Calculated properties

* CdAlSbTe(11-23) slab (No. 160): DFT-r2SCAN γ_surf 0.19 J/m2
* VNi₃Rh (No. 8): DFT-r2SCAN magnetic moment 0.33 μ_B/atom
* RaAl₂Br₈ (No. 13): r2SCAN+rVV10 mean Bader basin volume V_Bader of Ra 32.3 Å³, mean Bader basin volume V_Bader of Al 5.3 Å³, mean Bader basin volume V_Bader of Br 41.6 Å³
* Heusler Ni₂TiAl: DFT-HSE06 a-axis lattice constant 5.845 angstrom [measured: a = 5.86 Å (L2_1)]